Simulation summary

We ran DFT (r2SCAN) on La₈Cu₂Zn [C2/m, no. 12] and found that its unscreened free-electron (Drude) plasma energy is 2.79 eV, its lowest bare plasma energy over all polarisations is 2.62 eV, its position of the lowest plasmon resonance is 10.71 eV, its −ε′/ε″ (633 nm) is 0.54, its solar absorptivity of the opaque material is 32 % and its fraction of daylight transmitted by a 10-nm-thick film is 21 %. When Mg3RhIn2 [Cmmm] is calculated with DFT (r2SCAN), the unscreened free-electron (Drude) plasma energy is 5.85 eV, the lowest bare plasma energy over all polarisations is 5.43 eV, the position of the lowest plasmon resonance is 12.80 eV, the −ε′/ε″ (633 nm) is 1.1, the solar absorptivity of the opaque material is 24 % and the fraction of daylight transmitted by a 10-nm-thick film is 26 %. When Ba3Au4Bi4 [Immm] is calculated with r²SCAN+rVV10, the unscreened free-electron (Drude) plasma energy is 2.17 eV, the lowest bare plasma energy over all polarisations is 1.28 eV, the position of the lowest plasmon resonance is 10.62 eV, the solar absorptivity of the opaque material is 51 %, the fraction of daylight transmitted by a 10-nm-thick film is 28 % and the width of the hyperbolic frequency range is 0.17 eV. We ran DFT (r2SCAN) on V2Mn3Si [Cmmm] and found that its unscreened free-electron (Drude) plasma energy is 3.39 eV, its lowest bare plasma energy over all polarisations is 2.69 eV, its position of the lowest plasmon resonance is 17.87 eV, its solar absorptivity of the opaque material is 48 %, its fraction of daylight transmitted by a 10-nm-thick film is 21 % and its width of the hyperbolic frequency range is 0.00 eV. When Tb₅Mg₂₄ [I4̄3m, no. 217] is calculated with DFT (r2SCAN), the unscreened free-electron (Drude) plasma energy is 2.65 eV, the position of the lowest plasmon resonance is 11.24 eV, the −ε′/ε″ (633 nm) is 1.0, the solar absorptivity of the opaque material is 27 %, the fraction of daylight transmitted by a 10-nm-thick film is 26 % and the mean ε2 over 800–2500 nm (interband only, no Drude term) is 56. When Sc₂MgRuC [P4/mmm, no. 123] is calculated with DFT (r2SCAN), the unscreened free-electron (Drude) plasma energy is 2.97 eV, the lowest bare plasma energy over all polarisations is 2.81 eV, the position of the lowest plasmon resonance is 15.52 eV, the −ε′/ε″ (633 nm) is 0.03, the solar absorptivity of the opaque material is 48 % and the fraction of daylight transmitted by a 10-nm-thick film is 26 %. When Ca2ZnGa [P4/mmm] is calculated with DFT (r2SCAN), the unscreened free-electron (Drude) plasma energy is 5.61 eV, the lowest bare plasma energy over all polarisations is 4.96 eV, the position of the lowest plasmon resonance is 11.36 eV, the −ε′/ε″ (633 nm) is 0.64, the solar absorptivity of the opaque material is 30 % and the fraction of daylight transmitted by a 10-nm-thick film is 38 %. We ran DFT (r2SCAN) on Sc4RhAu3 [Pmmm] and found that its unscreened free-electron (Drude) plasma energy is 5.44 eV, its lowest bare plasma energy over all polarisations is 5.07 eV, its position of the lowest plasmon resonance is 12.12 eV, its −ε′/ε″ (633 nm) is 0.51, its solar absorptivity of the opaque material is 40 % and its fraction of daylight transmitted by a 10-nm-thick film is 56 %. We ran DFT (r2SCAN) on Ag₃ZnGa₁₂ [P4/mmm, no. 123] and found that its unscreened free-electron (Drude) plasma energy is 9.33 eV, its lowest bare plasma energy over all polarisations is 8.95 eV, its position of the lowest plasmon resonance is 13.65 eV, its −ε′/ε″ (633 nm) is 1.9, its solar absorptivity of the opaque material is 12 % and its fraction of daylight transmitted by a 10-nm-thick film is 10 %. When Sr₂Ag₇Al₃ [P2/m, no. 10] is calculated with DFT (r2SCAN), the unscreened free-electron (Drude) plasma energy is 5.48 eV, the lowest bare plasma energy over all polarisations is 4.29 eV, the position of the lowest plasmon resonance is 8.78 eV, the −ε′/ε″ (633 nm) is 1.3, the solar absorptivity of the opaque material is 28 % and the fraction of daylight transmitted by a 10-nm-thick film is 45 %. When LaIrSb [Pnma, no. 62] is calculated with DFT (r2SCAN), the unscreened free-electron (Drude) plasma energy is 3.12 eV, the lowest bare plasma energy over all polarisations is 2.53 eV, the position of the lowest plasmon resonance is 14.80 eV, the solar absorptivity of the opaque material is 52 %, the fraction of daylight transmitted by a 10-nm-thick film is 35 % and the width of the hyperbolic frequency range is 0.00 eV. When Fe2CuGa [I4/mmm] is calculated with DFT (r2SCAN), the unscreened free-electron (Drude) plasma energy is 6.24 eV, the lowest bare plasma energy over all polarisations is 5.99 eV, the position of the lowest plasmon resonance is 16.60 eV, the −ε′/ε″ (633 nm) is 0.38, the solar absorptivity of the opaque material is 36 % and the fraction of daylight transmitted by a 10-nm-thick film is 29 %. When ordered Ba₀.₅Ca₀.₅Si₂ [Pbam, no. 55] is calculated with DFT (r2SCAN), the unscreened free-electron (Drude) plasma energy is 2.68 eV, the lowest bare plasma energy over all polarisations is 1.88 eV, the position of the lowest plasmon resonance is 12.53 eV, the −ε′/ε″ (633 nm) is 0.34, the solar absorptivity of the opaque material is 43 % and the fraction of daylight transmitted by a 10-nm-thick film is 40 %. When La2SbTe [Pmmn] is calculated with r²SCAN+rVV10, the unscreened free-electron (Drude) plasma energy is 3.81 eV, the lowest bare plasma energy over all polarisations is 3.63 eV, the position of the lowest plasmon resonance is 1.22 eV, the transparency window width above the plasmon energy is 0.23 eV, the solar absorptivity of the opaque material is 62 % and the fraction of daylight transmitted by a 10-nm-thick film is 50 %. We ran DFT (r2SCAN) on W₄Mo₅ [I4/mmm, no. 139] and found that its unscreened free-electron (Drude) plasma energy is 7.50 eV, its lowest bare plasma energy over all polarisations is 7.36 eV, its position of the lowest plasmon resonance is 10.86 eV, its solar absorptivity of the opaque material is 36 %, its fraction of daylight transmitted by a 10-nm-thick film is 15 % and its width of the hyperbolic frequency range is 0.00 eV. When Y₆In₂CO [Fm3̄m, no. 225] is calculated with DFT (r2SCAN), the unscreened free-electron (Drude) plasma energy is 3.05 eV, the position of the lowest plasmon resonance is 0.65 eV, the onset of interband transitions is 0.82 eV, the transparency window width above the plasmon energy is 0.17 eV, the solar absorptivity of the opaque material is 52 % and the fraction of daylight transmitted by a 10-nm-thick film is 25 %.